At the PET-OMat-S (machine-learned potential) level, La3YBiSb3 (No. 38) shows a unit cell volume of 548.2 Å³, a number of formula units Z of 2 and a volume per atom of 34.26 Å³.

According to r2SCAN+U, AgCuO2 (No. 10) has a cell volume V of 101.1 Å³, a number of formula units Z of 2 and a volume per atom of 12.64 Å³.

At the r2SCAN level, Rh3Sn2Ge2 (No. 199) shows a unit cell volume (28 atoms) of 501.5 Å³.

According to PBE, NaMn3Ru3P4 (No. 187) has a unit cell volume of 148.3 Å³, a number of formula units Z of 1 and a volume per atom of 13.48 Å³.

At the B3LYP level, Y8V7MoO32 (No. 82) shows a unit cell volume (Z = 2) of 1168 Å³.

According to r2SCAN, SrPbCdO2Cl2 (No. 8) has a cell volume of 303.0 Å³ and a number of formula units Z of 2.

At the r2SCAN+rVV10 level, K5Cu3Br9 (No. 107) shows a unit cell volume of 991.8 Å³ and a number of formula units Z of 2.

At the MACE-MPA-0 (machine-learned potential) level, Zr6PtCu (No. 200) shows a cell volume of 161.3 Å³ and a number of formula units Z of 1.

According to r2SCAN+D3(BJ), V5Si (No. 65) has a cell volume (Z = 2) of 153.2 Å³.

At the PBEsol level, ordered PbS0.4Se0.2Te0.4 (No. 107) shows a unit-cell volume of 595.7 Å³, a number of atoms in the cell of 20 and a volume per atom of 29.79 Å³.

According to r2SCAN, BaPb(BO3)2 (No. 148) has a cell volume V (hexagonal axes, Z = 3) of 411.9 Å³.

At the SevenNet-0 (machine-learned potential) level, CaAuF5 (No. 2) shows a cell volume of 132.4 Å³ and a number of atoms in the cell of 7.